DFT results

crystal, space group, method, result
SnPbSi (tin lead silicide), Cm, DFT-PBE, conventional cell volume (Z = 4) 390.0 Å³; volume per atom 32.50 Å³
Si6CSn2Ge3, C2, DFT-r2SCAN, conventional cell volume (Z = 2) 495.7 Å³
InFBrI, R3m, SevenNet-l3i5+D3(BJ) (machine-learned potential), "conventional cell volume (hexagonal axes, Z = 3) 303.1 Å³"
Ti4H5, R-3m, DFT-r2SCAN, conventional cell volume (hexagonal axes) 228.7 Å³; number of atoms in the cell 27; volume per atom 8.470 Å³
C54 titanium digermanide, -, PET-OMAD-S (machine-learned potential), conventional cell volume 371.6 Å³; number of atoms in the cell 24; volume per atom 15.48 Å³
SnO2 (tin dioxide), P6_422, rigid-ion Morse (force field), conventional cell volume 216.3 Å³; number of atoms in the cell 9
Ag3TaSe4 (silver tantalum selenide), P-43m, DFT-PBEsol, conventional cell volume 227.7 Å³; number of atoms in the cell 8
Ca2PtZn, Amm2, DFT-PBEsol, conventional cell volume (Z = 2) 189.2 Å³